When Lu3TaO7 (C222_1, #20) is calculated with DFT-r2SCAN, the formation energy relative to the convex hull is 14 meV/atom, the cohesive energy is 7.37 eV atom⁻¹, the ρ is 9.68 g/cm3 and the formation energy with SOC is -3.658 eV atom⁻¹.
When N2H3I3 (P2_1/m, #11) is calculated with r²SCAN+rVV10, the formation energy relative to the convex hull is 397 meV/atom, the cohesive energy is 2.52 eV atom⁻¹, the ρ is 4.21 g/cm3 and the formation energy with SOC is 0.100 eV atom⁻¹. Experimentally, N2H3I3 (Pnma) has a density of 3.5 g/cm³ (single crystal) and a formation enthalpy of 146 kJ/mol, or 0.189 eV/atom (298 K).
When CsK2Mn3(P2O7)2Cl (P2/c, #13) is calculated with r²SCAN+U, the formation energy relative to the convex hull is 0.0 meV/atom and the ρ is 3.29 g/cm3.
When C6H4O2NCl (P-1, #2) is calculated with r²SCAN+rVV10, the formation energy relative to the convex hull is 268 meV/atom, the cohesive energy is 5.15 eV atom⁻¹ and the ρ is 1.76 g/cm3.
When AgCo3(HPO4)2(PO4) (C2/c) is calculated with r²SCAN+U, the formation energy relative to the convex hull is 0.0 meV/atom and the ρ is 4.38 g/cm3.
When Li2SrOs2O7 (I4/mmm, #139) is calculated with DFT-r2SCAN, the formation energy relative to the convex hull is 32 meV/atom, the cohesive energy is 5.23 eV atom⁻¹, the ρ is 7.38 g/cm3 and the formation energy with SOC is -1.812 eV atom⁻¹.
When Na3LaSc2Te6 (C2/m, #12) is calculated with r²SCAN+rVV10, the formation energy relative to the convex hull is 17 meV/atom, the cohesive energy is 4.06 eV atom⁻¹, the ρ is 4.84 g/cm3 and the formation energy with SOC is -1.463 eV atom⁻¹.
We ran r²SCAN+rVV10 on TlNdP2S7 (P2_1/c, #14) (remark: 4f levels left out) and found that its formation energy relative to the convex hull is 0.0 meV/atom, its ρ is 3.96 g/cm3 and its formation energy with SOC is -0.886 eV atom⁻¹.